DFT results

compound & symmetry & functional & result \\
\hline
interface between CaGe₂ and Si(111) & - & r2SCAN with HSE06 band edges & n-SBH 0.200 eV; p-SBH 0.919 eV \\
antiperovskite Ca₃GeN & - & r2SCAN meta-GGA & rigidity modulus 43 GPa; elastic modulus 104 GPa \\
monoclinic Ba₈PdAs₂ & No. 12 & r2SCAN meta-GGA & ΔEf -0.68 eV atom⁻¹ \\
trigonal Mg₂PbBi₂ & No. 164 & r2SCAN+rVV10 & electron density-of-states effective mass 0.15 mₑ; NC (300 K) 1.4e+18 cm⁻³; E_CB2 − E_CB1 0.81 eV; hole effective mass 0.33 mₑ; hole density-of-states effective mass 0.96 mₑ; Nv at 300 K 2.3e+19 cm⁻³ \\